We ran DFT-PBEsol on Ta2HfW5 [P-4m2, no. 115] and found that its lowest optical phonon at the zone centre (negative if imaginary) is 118.3 cm⁻¹, its resistivity from phonons at 300 K (in the basal plane) is 7.794 μΩ cm, its resistivity from phonons at 300 K (along c) is 8.124 μΩ cm, its electron-phonon coupling constant λ is 0.336 and its electrons' mean free path at 300 K is 10.37 nm. We ran DFT-r2SCAN on Cu2Cd3P10 [R3m, no. 160] and found that its field gradient Vzz (Cd) is -5.65 ×10²¹ V/m² and its field gradient's asymmetry (Cd) is 0.56. When a Mo substitutional on Nb in KNb3O8 [Cmcm, no. 63] (crystallographic site 8f, atomic coordinates (0, 0.37, 0.06)) is calculated with r2SCAN with HSE06 band edges, the emission width at 300 K (hole capture at charge 0) is 0.63 eV. We ran r2SCAN+rVV10 on Rb2Ba6Sb5HO [I4/mcm] and found that its electrons per atom (filled shells, Sb 5p) is 4.5, its band centre from the valence band top (filled shells, Sb 5p) is -1.29 eV, its electrons per atom (filled shells, O 2p) is 5.3, its band centre from the valence band top (filled shells, O 2p) is -2.91 eV, its electrons per atom (filled shells, H 1s) is 1.6 and its band centre from the valence band top (filled shells, H 1s) is -2.67 eV.